DFT results

Ga5N2PBi2 (R3m) by PET-MAD-S 1.6 (machine-learned potential) => volume of the conventional unit cell (hexagonal axes) 603.6 Å³, number of atoms in the cell 30, volume per atom 20.12 Å³
Al4PAs2Sb (R3m) by GFN1-xTB (tight binding) => conventional cell volume (hexagonal axes) 537.2 Å³, number of formula units Z 3
Y4SiTe3 (Cmmm) by r²SCAN+rVV10 => volume of the unit cell (Z = 2) 450.2 Å³
Sc5Ga2Te2 (Cmce) by DFT (r2SCAN) => cell volume V (36 atoms) 799.6 Å³